DFT results

Compound & Symmetry & Method & Result \\
\hline
C$_{16}$H$_8$N$_2$ & P-1, no. 2 & HSE06+D3(BJ) & calculated smallest direct gap 2.202 eV \\
Th$_2$Si$_3$ & P6/mmm, no. 191 & DFT (r2SCAN) & volume 23 Å³ per atom \\